DFT results

r2SCAN+rVV10 gives MoW3S8 (P-6m2) a volume of 19.8 Å³/atom.

WC gives ordered AlP0.5Sb0.5 (P3m1, trigonal) (+3% axial strain in the [11-20] direction) (remark: doubtful: the gap is so narrow that the bands may be crossed or inverted) a calculated smallest direct gap of 0.109 eV.

DFT-r2SCAN gives the neutral As vacancy (VAs) in BaCr2As2 (I4/mmm, tetragonal) (μ_As at the As-rich limit) a unrelaxed formation energy of 3.02 eV and a change of net moment of 0.0 μB.

r2SCAN+rVV10 gives amorphous Hf55Lu40Si5 oxynitride with 50% N (remark: a learned potential made the glass) a density of 9.51 g/cm³.

r2SCAN+rVV10 gives Na2MgSn2Se6 (C2/m, monoclinic) a volume of 25.0 Å³/atom.

r2SCAN shifted to the HSE06 gap predicts that Li3CuV4O12 (C2) has a calculated onset above band gap of 0.03 eV, an onset of direct absorption at 10 per μm of 2.08 eV, a direct absorption at 589 nm of 15 per μm and an efficiency of an ideal solar cell 0.5 μm thick by direct absorption of 22.9 %.

DFT-PBEsol gives In2AlP3 (P-3m1) (-2% biaxial strain in the (0001) plane) a resistivity from phonons at 300 K (in the basal plane) of 37.87 μΩ cm, a resistivity from phonons at 300 K (along c) of 41.34 μΩ cm, an electron-phonon coupling constant λ of 0.982 and an electrons' mean free path at 300 K of 3.262 nm.

PET-OMat-S (machine-learned potential) predicts that NbV2C (Cmcm, orthorhombic) has a volume of 12.0 Å³/atom.

r2SCAN+rVV10 gives Li6HgI8 (Fm-3m, cubic) a mean electron effective mass of 0.31 m_e.

HSE06 with spin–orbit coupling gives Y2MgGe2 (P4/mbm, tetragonal) a undoped Seebeck coefficient (300 K) of 1 μV/K, a undoped Seebeck coefficient (600 K) of 3 μV/K and a undoped Seebeck coefficient (900 K) of 5 μV/K.

DFT-HSE06 gives Cs2AuIrCl6 (Fm-3m) a density of 5.348 g/cm³, a mean distance to the nearest neighbour of 2.667 Å, a lattice constant a of 10.25 Å and a mean distance from the Au site to its 6 nearest neighbours of 2.745 Å.

r2SCAN+U+rVV10 gives KTl3Mn2Cl9 (P-3m1, trigonal) a mean Bader basin volume (K) of 20.9 Å³, a mean Bader basin volume (Tl) of 31.8 Å³, a mean Bader basin volume (Mn) of 10.1 Å³ and a mean Bader basin volume (Cl) of 29.0 Å³.